## cubic diamond (carbon), n-type conduction
r2SCAN with spin–orbit coupling results
Seebeck coefficient S at T = 900 K and doping concentration 1e+18 cm⁻³: -699 μV/K
Seebeck coefficient S at T = 900 K and doping concentration 1e+19 cm⁻³: -501 μV/K
Seebeck coefficient S at T = 900 K and doping concentration 1e+20 cm⁻³: -305 μV/K
Seebeck coefficient S at T = 900 K and doping concentration 1e+21 cm⁻³: -129 μV/K

## antiperovskite CInY3, n-type conduction
HSE06 with spin–orbit coupling results
Seebeck coefficient S at T = 900 K and doping concentration 1e+18 cm⁻³: -21 μV/K
Seebeck coefficient S at T = 900 K and doping concentration 1e+19 cm⁻³: -23 μV/K
Seebeck coefficient S at T = 900 K and doping concentration 1e+20 cm⁻³: -44 μV/K
Seebeck coefficient S at T = 900 K and doping concentration 1e+21 cm⁻³: -78 μV/K

## tetragonal zirconium oxysulfide [P4/nmm], hole carriers
HSE06 with spin–orbit coupling results
Seebeck coefficient S at T = 900 K and doping concentration 1e+18 cm⁻³: 638 μV/K
Seebeck coefficient S at T = 900 K and doping concentration 1e+19 cm⁻³: 441 μV/K
Seebeck coefficient S at T = 900 K and doping concentration 1e+20 cm⁻³: 253 μV/K
Seebeck coefficient S at T = 900 K and doping concentration 1e+21 cm⁻³: 100 μV/K

## orthorhombic CuO4V [Imma], n-type conduction
HSE06 with spin–orbit coupling results
Seebeck coefficient S at T = 900 K and doping concentration 1e+18 cm⁻³: -823 μV/K
Seebeck coefficient S at T = 900 K and doping concentration 1e+19 cm⁻³: -625 μV/K
Seebeck coefficient S at T = 900 K and doping concentration 1e+20 cm⁻³: -426 μV/K
Seebeck coefficient S at T = 900 K and doping concentration 1e+21 cm⁻³: -226 μV/K

## triclinic Nb3O24Sc11 [P1], n-type conduction
HSE06 with spin–orbit coupling results
remark: The electrons are so heavy that they may hop rather than move in bands, which the calculation assumes
Seebeck coefficient S at T = 900 K and doping concentration 1e+18 cm⁻³: -778 μV/K
Seebeck coefficient S at T = 900 K and doping concentration 1e+19 cm⁻³: -580 μV/K
Seebeck coefficient S at T = 900 K and doping concentration 1e+20 cm⁻³: -381 μV/K
Seebeck coefficient S at T = 900 K and doping concentration 1e+21 cm⁻³: -178 μV/K

## tetragonal KAlF4 (potassium aluminum tetrafluoride) [P4/mmm], hole carriers
r2SCAN with spin–orbit coupling results
remark: The holes are so heavy that they may hop rather than move in bands, which the calculation assumes
Seebeck coefficient S at T = 900 K and doping concentration 1e+18 cm⁻³: 916 μV/K
Seebeck coefficient S at T = 900 K and doping concentration 1e+19 cm⁻³: 718 μV/K
Seebeck coefficient S at T = 900 K and doping concentration 1e+20 cm⁻³: 520 μV/K
Seebeck coefficient S at T = 900 K and doping concentration 1e+21 cm⁻³: 321 μV/K

## CaZn7O8 [P3m1], holes
r2SCAN with spin–orbit coupling results
Seebeck coefficient S at T = 900 K and doping concentration 1e+18 cm⁻³: 819 μV/K
Seebeck coefficient S at T = 900 K and doping concentration 1e+19 cm⁻³: 622 μV/K
Seebeck coefficient S at T = 900 K and doping concentration 1e+20 cm⁻³: 424 μV/K
Seebeck coefficient S at T = 900 K and doping concentration 1e+21 cm⁻³: 228 μV/K

## monoclinic O7PbTi3 [P2_1/m], n-type conduction
r2SCAN with spin–orbit coupling results
Seebeck coefficient S at T = 900 K and doping concentration 1e+18 cm⁻³: -796 μV/K
Seebeck coefficient S at T = 900 K and doping concentration 1e+19 cm⁻³: -598 μV/K
Seebeck coefficient S at T = 900 K and doping concentration 1e+20 cm⁻³: -400 μV/K
Seebeck coefficient S at T = 900 K and doping concentration 1e+21 cm⁻³: -203 μV/K

## orthorhombic Ba2SSe3Ti [Immm], hole carriers
r2SCAN with spin–orbit coupling results
remark: The undoped crystal's own electrons and holes change the coefficient by 10 μV/K or more up to 10²⁰ per cm³ at 300 K, up to 10²⁰ at 600 K and up to 10²¹ at 900 K, and the second set's often at heavier doping and lower temperature too. Those values, of which some even have their sign reversed, hang on the gap, and on giving electrons and holes the same relaxation time. r2SCAN usually makes a gap too narrow. HSE06 gives these bands a gap of 0.36 eV
Seebeck coefficient S at T = 900 K and doping concentration 1e+18 cm⁻³: -19 μV/K
Seebeck coefficient S at T = 900 K and doping concentration 1e+19 cm⁻³: -15 μV/K
Seebeck coefficient S at T = 900 K and doping concentration 1e+20 cm⁻³: 35 μV/K
Seebeck coefficient S at T = 900 K and doping concentration 1e+21 cm⁻³: 132 μV/K

## tetragonal Li6Si2O7 (lithium pyrosilicate) [P-42_1m], n-type conduction
r2SCAN with spin–orbit coupling results
Seebeck coefficient S at T = 900 K and doping concentration 1e+18 cm⁻³: -582 μV/K
Seebeck coefficient S at T = 900 K and doping concentration 1e+19 cm⁻³: -385 μV/K
Seebeck coefficient S at T = 900 K and doping concentration 1e+20 cm⁻³: -197 μV/K
Seebeck coefficient S at T = 900 K and doping concentration 1e+21 cm⁻³: -63 μV/K

## BiCdO2Cl [P21/m], holes
r2SCAN with spin–orbit coupling results
Seebeck coefficient S at T = 900 K and doping concentration 1e+18 cm⁻³: 823 μV/K
Seebeck coefficient S at T = 900 K and doping concentration 1e+19 cm⁻³: 625 μV/K
Seebeck coefficient S at T = 900 K and doping concentration 1e+20 cm⁻³: 427 μV/K
Seebeck coefficient S at T = 900 K and doping concentration 1e+21 cm⁻³: 234 μV/K

## rhombohedral Sb2SiTe4 [R-3m], n-type conduction
HSE06 with spin–orbit coupling results
Seebeck coefficient S at T = 900 K and doping concentration 1e+20 cm⁻³: -215 μV/K
Seebeck coefficient S at T = 900 K and doping concentration 1e+21 cm⁻³: -140 μV/K

## rhombohedral NaInO2 (sodium indate) [R-3m], n-type conduction
r2SCAN with spin–orbit coupling results
Seebeck coefficient S at T = 900 K and doping concentration 1e+18 cm⁻³: -484 μV/K
Seebeck coefficient S at T = 900 K and doping concentration 1e+19 cm⁻³: -290 μV/K
Seebeck coefficient S at T = 900 K and doping concentration 1e+20 cm⁻³: -119 μV/K

## trigonal Ba2CaS3 [P-3m1], n-type conduction
r2SCAN with spin–orbit coupling results
Seebeck coefficient S at T = 900 K and doping concentration 1e+18 cm⁻³: -646 μV/K
Seebeck coefficient S at T = 900 K and doping concentration 1e+19 cm⁻³: -448 μV/K
Seebeck coefficient S at T = 900 K and doping concentration 1e+20 cm⁻³: -254 μV/K
Seebeck coefficient S at T = 900 K and doping concentration 1e+21 cm⁻³: -89 μV/K

## AgBS2 [R3c], holes
HSE06 with spin–orbit coupling results
Seebeck coefficient S at T = 900 K and doping concentration 1e+18 cm⁻³: 721 μV/K
Seebeck coefficient S at T = 900 K and doping concentration 1e+19 cm⁻³: 522 μV/K
Seebeck coefficient S at T = 900 K and doping concentration 1e+20 cm⁻³: 324 μV/K
Seebeck coefficient S at T = 900 K and doping concentration 1e+21 cm⁻³: 132 μV/K

## rhombohedral Cu3NbSSe3 [R3m], hole carriers
HSE06 with spin–orbit coupling results
Seebeck coefficient S at T = 900 K and doping concentration 1e+18 cm⁻³: 698 μV/K
Seebeck coefficient S at T = 900 K and doping concentration 1e+19 cm⁻³: 500 μV/K
Seebeck coefficient S at T = 900 K and doping concentration 1e+20 cm⁻³: 310 μV/K
Seebeck coefficient S at T = 900 K and doping concentration 1e+21 cm⁻³: 146 μV/K